Q: What does DFT-PBEsol give for Lu5BiS4 (space group Immm)?
A: The unit-cell volume (Z = 2) is 414.5 Å³.